According to r2SCAN+rVV10, Cs2CaMgBi2 (P-4m2) has a hole mass (in the ab plane) of 0.90 m_e and a hole mass (along c) of 3.4 m_e.
At the r2SCAN+rVV10 level, KBa₂USe₅ (Immm, no. 71) shows a mean Bader basin volume (K) of 26.5 Å³, a mean Bader basin volume (Ba) of 29.4 Å³, a mean Bader basin volume (U) of 19.0 Å³ and a mean Bader basin volume (Se) of 41.9 Å³.
At the DFT (r2SCAN) level, Ti₂TeS₂ (P2₁/m, no. 11) shows a mean Bader charge (Ti) of 1.57 e, a mean Bader charge (Te) of -0.70 e and a mean Bader charge (S) of -1.22 e.
At the r2SCAN shifted to the HSE06 gap level, Ra₂BiTaO₆ (R3̄, no. 148) shows an onset of direct absorption at 1 per μm of 3.88 eV, a theoretical onset above band gap of 0.08 eV, an onset of direct absorption at 10 per μm of 4.34 eV, a direct absorption at 589 nm of 0.00 per μm and an efficiency of an ideal solar cell 0.5 μm thick by direct absorption of 0.2 %.